DFT (r2SCAN) predicts that delta-AuSn has a volume of the conventional unit cell of 92.04 Å³, a number of formula units Z of 2 and a volume per atom of 23.01 Å³.